Computed values

## Hg2Ag3 in C2/m, using the Au2Ag3 cell parameters
r2SCAN results
softest optical mode frequency at q = 0 (negative if unstable): 75.44 1/cm

## InGaAlSb3 in Cm, -3% uniaxial strain along [001]
HSE06 results
softest optical mode frequency at q = 0 (negative if unstable): 52.19 1/cm

## NaBC in P6_3/mmc
r2SCAN+D3(BJ)-ATM results
softest optical mode frequency at q = 0 (negative if unstable): 165.0 1/cm
mean clamped-ion dielectric constant: 7.780
long-wavelength index of refraction (isotropic average): 2.789

## Ca3SSe2 in Immm
PBEsol results
softest optical mode frequency at q = 0 (negative if unstable): 108.8 1/cm
mean clamped-ion dielectric constant: 5.633
mean κ_lat (T = 300 K): 9.860 W m⁻¹ K⁻¹
average κL at 300 K (isotopically pure): 10.35 W m⁻¹ K⁻¹
long-wavelength index of refraction (isotropic average): 2.373

## Ag6CdGe in P4/mmm
PET-OMat-S (machine-learned potential) results
softest optical mode frequency at q = 0 (negative if unstable): 60.82 1/cm

## CaY3Pt4Zn2 in C2, using the CaY3Pt4Cd2 cell parameters
PET-OMAD-S (machine-learned potential) results
softest optical mode frequency at q = 0 (negative if unstable): 61.72 1/cm

## TiTeHBr in R3m
r2SCAN+D3(BJ) results
softest optical mode frequency at q = 0 (negative if unstable): 106.6 1/cm

## Zn3InAlS6 in R3m
rVV10 results
softest optical mode frequency at q = 0 (negative if unstable): 28.82 1/cm

## CuSbS in Pmn2_1
PBEsol results
softest optical mode frequency at q = 0 (negative if unstable): 61.44 1/cm

## Ca4YScS6 in C2/m, using the Ca4YScSe6 cell parameters
MACE-MPA-0 (machine-learned potential) results
softest optical mode frequency at q = 0 (negative if unstable): 63.70 1/cm

## Al2Ga4As3Sb3 in P3m1
PBEsol results
softest optical mode frequency at q = 0 (negative if unstable): 30.67 1/cm
mean κ_lat (T = 300 K): 19.51 W m⁻¹ K⁻¹
κL perpendicular to c at 300 K: 22.82 W m⁻¹ K⁻¹
average κL at 300 K (isotopically pure): 19.82 W m⁻¹ K⁻¹

## MnAuGa in P63/mmc
PET-OMat-S (machine-learned potential) results
softest optical mode frequency at q = 0 (negative if unstable): 49.39 1/cm

## Ba2CaWO6 in Fm-3m
BEEF-vdW results
softest optical mode frequency at q = 0 (negative if unstable): -83.47 1/cm

## SrMgAu2Sn2 in P-3m1
HSE06 results
softest optical mode frequency at q = 0 (negative if unstable): 35.37 1/cm

## RbAlSi in P63/mmc, on the lattice of KAlSi
PET-OMat-S+D3(BJ) (machine-learned potential) results
softest optical mode frequency at q = 0 (negative if unstable): 61.48 1/cm

## CuBS2 in I-42d, biaxial ε∥ = +0.75%, (100) plane
r2SCAN results
softest optical mode frequency at q = 0 (negative if unstable): 102.8 1/cm
mean clamped-ion dielectric constant: 7.780
long-wavelength index of refraction (isotropic average): 2.789

## Ca4PAsO in I4mm
PBEsol results
softest optical mode frequency at q = 0 (negative if unstable): 101.9 1/cm
mean clamped-ion dielectric constant: 8.113
long-wavelength index of refraction (isotropic average): 2.848

## stibnite Sb2S3 in Pnma
rVV10 results
softest optical mode frequency at q = 0 (negative if unstable): 19.59 1/cm

## ZnGeAs2 in I-42d, using the ZnGeP2 cell parameters
PBEsol results
softest optical mode frequency at q = 0 (negative if unstable): 33.82 1/cm

## IBr in P2_1/c
r2SCAN+D3(BJ) results
remark: doubtful: it relaxed to a cell whose proportions differ from the given one's by over 8%
softest optical mode frequency at q = 0 (negative if unstable): 17.11 1/cm

## MoRh2Al3 in P4/mmm
r2SCAN results
softest optical mode frequency at q = 0 (negative if unstable): 117.7 1/cm

## Mn3FePt4 in P4/mmm
r2SCAN results
remark: not the ground state
softest optical mode frequency at q = 0 (negative if unstable): 54.87 1/cm

## AcRhH6 in R-3m, -3% biaxial strain in (0001), no Poisson relaxation
r2SCAN results
softest optical mode frequency at q = 0 (negative if unstable): 99.65 1/cm

## ZnTeO4 in P2/c, external pressure of 4 GPa
HSE06 results
softest optical mode frequency at q = 0 (negative if unstable): 119.5 1/cm